Simulation summary

WMo2Se4S2 (P3m1), n-type conduction by r2SCAN with spin–orbit coupling (remark: The undoped crystal's own electrons and holes change the coefficient by 10 μV/K or more up to 10¹⁸ per cm³ at 900 K, and the second set's often at heavier doping and lower temperature too. Those values hang on the gap, and on giving electrons and holes the same relaxation time. r2SCAN usually makes a gap too narrow. HSE06 gives these bands a gap of 1.13 eV) -> Seebeck coefficient at 600 K and a carrier concentration of 1e+18 cm⁻³ -529 μV/K, Seebeck coefficient at 600 K and a carrier concentration of 1e+19 cm⁻³ -332 μV/K, Seebeck coefficient at 600 K and a carrier concentration of 1e+20 cm⁻³ -141 μV/K, Seebeck coefficient at 600 K and a carrier concentration of 1e+21 cm⁻³ -74 μV/K